DFT results

Mg2RhZn3 (10-11) surface in #166 by DFT (r2SCAN) → work function 3.62 eV
CoNiSi2 (1 0 -1) surface in #11, spin polarization neglected by DFT (r2SCAN) → work function 5.12 eV
C11b Zr2Cu (1 0 3) surface by DFT (r2SCAN) → work function 3.89 eV
Ta8Ru in I4/mmm, (110) surface, 20.7 Å film by DFT (LDA) → work function 4.55 eV